Simulation summary

hexagonal palladium silicide | r2SCAN meta-GGA | softest optical mode frequency at q = 0 (negative if unstable): 37.98 cm^-1
cadmium chloride (space group R-3m), electron transport | HSE06 with spin–orbit coupling | peak τ-scaled power factor σS²/τ at 300 K: 2.5 ×10¹⁰ W/(m K² s) | peak τ-scaled power factor σS²/τ at 600 K: 6.9 ×10¹⁰ W/(m K² s) | peak τ-scaled power factor σS²/τ at 900 K: 12 ×10¹⁰ W/(m K² s)
BiAgF4 (space group I41md) | r2SCAN meta-GGA | formation energy from the elements: -2.04 eV/atom
NiNa2Cl2F2 (space group C2/m) | r2SCAN+U | fully spin-polarised energy range at the top of the valence band: 0.33 eV | absolute difference between majority- and minority-spin CBM energies: 1.77 eV
La4Te2S3 (space group Cmce) | r2SCAN+rVV10 | imaginary part of the interband dielectric function at 0.5 eV: 37 | imaginary part of the interband dielectric function at 0.75 eV: 24 | imaginary part of the interband dielectric function at 1 eV: 10 | imaginary part of the interband dielectric function at 1.25 eV: 5.2 | imaginary part of the interband dielectric function at 1.5 eV: 3.3 | imaginary part of the interband dielectric function at 2 eV: 1.9
RbLi2BN2 (space group I4/mmm) | HSE06 hybrid DFT | calculated smallest direct band-gap energy E_g,dir: 4.88 eV | bandgap calculated with spin–orbit coupling (SOC): 4.45 eV
amorphous Ge–Si–Te (17 at.% Ge, 41 at.% Si and 42 at.% Te) | r2SCAN+rVV10 (remark: a learned potential made the glass) | average Ge Born effective charge Z*: 1.22 e | average Si Born effective charge Z*: 0.87 e | average Te Born effective charge Z*: -1.22 e
C20H32CoN6O12 (space group P-1) | r2SCAN+rVV10 | mean atomic volume: 8.9 Å³/atom
BeZn2O3 (space group Imm2), N dopant on an O site, Wyckoff position 4d (0, 0.15, 0.21) | HSE06 hybrid DFT | (0/1-) defect level above the top of the valence band: 1.90 eV | (0/1-) defect level below the bottom of the conduction band: 1.67 eV
SnGa2NiAg2La3 (space group Ima2) | HSE06 hybrid DFT | calculated bandgap: 0.00 eV
V2CrSe6 (space group C2/m) | r2SCAN+rVV10 | EFG V_zz (Cr): 3.22 ×10²¹ V/m² | EFG asymmetry parameter η at the Cr site: 0.96 | modulus of the chromium nuclear quadrupole coupling e²Qq/h: 11.7 MHz | frequency of the uppermost Cr NQR line: 6.68 MHz | EFG V_zz (V): -3.69 ×10²¹ V/m² | EFG asymmetry parameter η at the V site: 0.68
calcium metagermanate wollastonite | HSE06 hybrid DFT | calculated bandgap: 5.42 eV
Li2PHSe4 (space group Pmn21) | r2SCAN meta-GGA | mean atomic volume: 23.7 Å³/atom
Au2Y2Si3 (space group Cmcm) | r2SCAN meta-GGA | average Bader volume of Y: 15.5 Å³ | average Bader volume of Au: 22.5 Å³ | average Bader volume of Si: 19.1 Å³
Cs2USe3 (space group C2/m) | r2SCAN+rVV10 | formation energy from the elements: -1.56 eV/atom
antiperovskite InNd3C | r2SCAN meta-GGA | unscreened plasma frequency: 1.51 eV | Fermi-surface rms average of v_F: 2.90 ×10⁵ m/s | ρ·λ: 65.9 ×10⁻¹⁶ Ω m²
Sc2Fe3Si5 (space group P4/mnc), (101) surface, ending in ScSi over Si | r2SCAN meta-GGA | direction-averaged surface stress (tensile positive): 0.7 N/m
NpCa2Cs3Se6 (space group C2/m) | r2SCAN+rVV10 | effective electron mass in the a direction: 1.4 m₀ | electron effective mass along [010]: 15 m₀
Ti2TeS6 (space group C2/m) | r2SCAN+rVV10 | modulus of elasticity in shear: 21.3 GPa | Young's modulus of elasticity: 53.6 GPa | Poisson's coefficient ν: 0.26 | density ρ: 3.55 g/cc | K: 28.0 GPa | Ranganathan–Ostoja-Starzewski anisotropy index: 9.3
BaAs3 (space group C2/m), electron transport | r2SCAN with spin–orbit coupling (remark: The undoped crystal's own electrons and holes change the coefficient by 10 μV/K or more up to 10²⁰ per cm³ at 300 K, up to 10²⁰ at 600 K and up to 10²⁰ at 900 K, and the second set's often at heavier doping and lower temperature too. Those values, of which some even have their sign reversed, hang on the overlap, and on giving electrons and holes the same relaxation time. r2SCAN can close a real gap) | thermoelectric power at 600 K and a carrier density of 1e+18 cm⁻³: -3 μV/K | thermoelectric power at 600 K and a carrier density of 1e+19 cm⁻³: -7 μV/K | thermoelectric power at 600 K and a carrier density of 1e+20 cm⁻³: -39 μV/K | thermoelectric power at 600 K and a carrier density of 1e+21 cm⁻³: -67 μV/K
GaIrFe (space group P-62m), neutral Ir antisite on the Ga site, 27-atom supercell | PBEsol+DMFT | maximum PM-phase persistent d-shell moment: 2.592 μ_B | max. d-shell μ_inst: 2.803 μ_B
Y3Te2S2 (space group C2/m) | r2SCAN+rVV10 | modulus of elasticity in shear: 31.3 GPa | Young's modulus of elasticity: 79.4 GPa | Poisson's coefficient ν: 0.27 | density ρ: 5.04 g/cc | K: 56.9 GPa | Ranganathan–Ostoja-Starzewski anisotropy index: 1.2
ordered W0.5Mo0.5Se1.5S0.5 (space group P3m1) | r2SCAN+rVV10 | elastic stiffness constant C11: 206 GPa | elastic stiffness constant C12: 46.9 GPa | elastic stiffness constant C13: 11.0 GPa | elastic stiffness constant C33: 49.0 GPa | elastic stiffness constant C44: 16.1 GPa | elastic stiffness constant C14: 0.0 GPa
Mg2NF(001)/MgGeAs2(001) interface | r2SCAN+rVV10 | minimum interfacial distance: 2.09 angstrom